r²SCAN+rVV10 gives Sr4SnI4 (strontium tin iodide) (C2/m) an average Bader volume of Sr of 21.9 Å³, an average Bader volume of Sn of 60.5 Å³ and an average Bader volume of I of 56.6 Å³.